DFT results

Compound	Space group	Functional	Result
In2TeSe2	I41md	DFT-PBEsol	cell volume V (20 atoms) 682.6 Å³; volume per atom 34.13 Å³
AuPdSi2	Cmcm	DFT-PBE	cell volume V (Z = 4) 262.6 Å³
MgCaSr2Cl8	Immm	DFT (LDA)	cell volume V 654.5 Å³; number of formula units Z 2; volume per atom 27.27 Å³
SnBrI	P3m1	DFT (LDA)	cell volume V (Z = 1) 103.0 Å³
Sn3Ge4C	R3m	MACE-MPA-0 (machine-learned potential)	cell volume V (hexagonal axes) 579.8 Å³; number of formula units Z 3
Ba2Mg2Sb3	C2/m	DFT-r2SCAN	cell volume V (Z = 4) 967.9 Å³
CaPdPb4	Cmcm	PET-OMat-S (machine-learned potential)	cell volume V 687.0 Å³; number of formula units Z 4; volume per atom 28.62 Å³
SrRu4P3	P4/mmm	DFT-r2SCAN	cell volume V 133.0 Å³; number of formula units Z 1; volume per atom 16.63 Å³
Ba2YbUO6	P-1	r²SCAN+U	cell volume V 162.0 Å³; number of formula units Z 1; volume per atom 16.20 Å³
Mg3CdO4	Pmm2	DFT-PBEsol	cell volume V 102.9 Å³; number of formula units Z 1
InGa3AsSb3	Cm	DFT-r2SCAN	cell volume V 374.5 Å³; number of atoms in the cell 16
HgAg2SiSSe3	Cm	r²SCAN-L	cell volume V (16 atoms) 401.3 Å³; volume per atom 25.08 Å³
NiCo3Si8	Pm-3m	vdW-DF-C09	cell volume V 153.9 Å³; number of formula units Z 1
Fe2LaCaO6	Fm-3m	MACE-MPA-0 (machine-learned potential)	cell volume V (Z = 4) 474.4 Å³
MnBe2I6	Ibam	r²SCAN+U+rVV10	cell volume V (Z = 4) 1294 Å³; volume per atom 35.94 Å³
α-VNaO3	C2/c	DFT-r2SCAN	cell volume V (40 atoms) 554.0 Å³
TbNi2B6	Cmmm	DFT-r2SCAN	cell volume V (Z = 2) 163.1 Å³
HgTe	Pmmn	r²SCAN+rVV10	cell volume V (Z = 10) 677.8 Å³; volume per atom 33.89 Å³
ReGeAs	P21/m	DFT-r2SCAN	cell volume V (Z = 4) 194.0 Å³; volume per atom 16.17 Å³
VRaRbS4	P21/m	r²SCAN+rVV10	cell volume V (Z = 2) 408.4 Å³
Ag2BF6	Pmc21	DFT-r2SCAN	cell volume V 266.2 Å³; number of atoms in the cell 18
MgCsHF2	P4/mmm	r²SCAN+rVV10	cell volume V 73.55 Å³; number of formula units Z 1
Ag3HgVO4	P1	DFT-r2SCAN	cell volume V 138.3 Å³; number of atoms in the cell 9
Ga6Ni4La	P-6m2	DFT-r2SCAN	cell volume V 165.0 Å³; number of formula units Z 1